Calculated properties

[DFT (PBE)] RhBe4Ga (F-43m): density ρ = 5.99 g/cc, cohesive energy (E_coh) = 4.26 eV atom⁻¹, N(E_F) = 0.12 per eV per atom